Simulation summary

PbRbSb (Pnma) by r2SCAN+rVV10 → average net Bader charge per Rb atom 0.75 e, average net Bader charge per Pb atom 0.15 e, average net Bader charge per Sb atom -0.89 e